{"compound": "Rb2TiBr6", "space_group": "Fm-3m", "system": "(110) surface, ending in 2 Br over Rb2TiBr2, from the bulk band edges", "method": "hybrid DFT (HSE06)", "E_vac − E_VBM [eV]": 7.17}
{"compound": "Ba2La2ZnW2O12", "space_group": "R-3", "method": "DFT (r2SCAN)", "number of 3d electrons per zinc atom in filled states": 9.9, "DOS-weighted average of E − E_VBM over occupied Zn 3d states [eV]": -4.00, "number of 5d electrons per tungsten atom in filled states": 3.0, "DOS-weighted average of E − E_VBM over occupied W 5d states [eV]": -4.16, "number of 2p electrons per oxygen atom in filled states": 5.0, "DOS-weighted average of E − E_VBM over occupied O 2p states [eV]": -2.14}
{"compound": "tetragonal BeSiAs2", "space_group": "P-4m2, No. 115", "method": "DFT (r2SCAN)", "cell volume per atom [Å³/atom]": 18.9}
{"compound": "orthorhombic silver palladium oxide (Ag2PdO2)", "space_group": "Immm, No. 71", "method": "r²SCANh", "formation energy per atom [eV/atom]": -0.32}
{"compound": "SnH3SBr3", "space_group": "Pmc21", "method": "r²SCAN+rVV10", "number of 4p electrons per bromine atom in filled states": 5.4, "DOS-weighted average of E − E_VBM over occupied Br 4p states [eV]": -3.36}
{"compound": "monoclinic barium strontium aluminum phosphide (Ba2SrAl2P4)", "space_group": "C2/m, No. 12", "method": "r²SCAN and r²SCAN+rVV10", "electronic part of the relative permittivity (ε_el)": 7.92, "ε_ion": 8.05, "RI": 2.81, "refractive index anisotropy (Δn)": 0.191, "sub-bandgap reflectance": 0.226, "electronic polarisability [Å³ per formula unit]": 38.9}
{"compound": "Sn2SSe3", "space_group": "P2/m", "system": "sheet, 2 layers", "method": "r²SCAN+D3(BJ)", "cleaving energy [J m⁻²]": 0.30}
{"compound": "hexagonal Ta3NbC2N2", "space_group": "P-6m2, No. 187", "system": "neutral carbon monovacancy, 32-atom cell, from the pure elements", "method": "r²SCAN+SOC", "remark": "doubtful: it includes the strain energy of another functional's geometry", "E_form [eV]": 1.47}
{"compound": "Co3Bi2Se2", "space_group": "C2/m", "method": "r²SCAN+rVV10", "calculated bandgap energy [eV]": 0.00}
{"compound": "Pd5P2", "space_group": "C2/c", "method": "DFT (r2SCAN)", "number of 4d electrons per palladium atom in filled states": 9.2, "DOS-weighted average of E − E_F over occupied Pd 4d states [eV]": -3.51, "number of 3p electrons per phosphorus atom in filled states": 3.5, "DOS-weighted average of E − E_F over occupied P 3p states [eV]": -5.50}
{"compound": "Rb2BeGeSe4", "space_group": "Fddd", "method": "r²SCAN+rVV10 shifted to the HSE06 gap", "direct absorption onset at α = 1 μm⁻¹ [eV]": 3.01, "calculated absorption onset relative to the band gap [eV]": 0.29, "direct absorption onset at α = 10 μm⁻¹ [eV]": 3.61, "589 nm absorption coefficient due to k-conserving transitions [per μm]": 0.00, "photovoltaic efficiency limit of a 0.5 μm film from direct optical transitions [%]": 4.2}
{"compound": "orthorhombic nickel germanide (Ni5Ge)", "space_group": "Cmmm, No. 65", "method": "DFT (r2SCAN)", "principal component of the electric field gradient at the germanium site [×10²¹ V/m²]": 0.23, "asymmetry parameter of the electric field gradient at Ge": 0.72, "Ge quadrupolar coupling magnitude [MHz]": 1.11, "Ge NQR frequency ν_NQR (highest line) [MHz]": 0.177}
{"compound": "tetragonal LaAu2GaAl4 intermetallic", "space_group": "P4/nmm, No. 129", "method": "DFT (r2SCAN)", "remark": "metallic, and in good metals electrons carry most of the heat", "Pugh ratio (K/G)": 1.77, "longitudinal speed of sound [km/s]": 4.88, "shear-wave speed c_s [km/s]": 2.77, "average sound velocity [km/s]": 3.08, "T_Debye [K]": 340, "minimum lattice thermal conductivity κ_min [W m⁻¹ K⁻¹]": 0.80}
{"compound": "monoclinic La3Rh2Ga4 intermetallic", "space_group": "C2/m, No. 12", "method": "DFT (r2SCAN)", "reflectance (λ = 450 nm) [%]": 49, "reflectance (λ = 550 nm) [%]": 52, "reflectance (λ = 633 nm) [%]": 55, "reflectance (λ = 650 nm) [%]": 56}
{"compound": "tetragonal ZrSnBi intermetallic", "space_group": "P4/nmm, No. 129", "system": "(100) surface plane, ZrSnBi-terminated, with ZrSnBi beneath", "method": "r²SCAN+rVV10", "average surface stress (f_xx + f_yy)/2 (positive in tension) [N/m]": 1.1}
{"compound": "monoclinic Cs2KBO3", "space_group": "C2, No. 5", "method": "DFT (r2SCAN)", "first-neighbor distance r(B–O) [Å]": 1.39, "first-neighbor distance r(K–O) [Å]": 2.61, "first-neighbor distance r(Cs–O) [Å]": 2.88}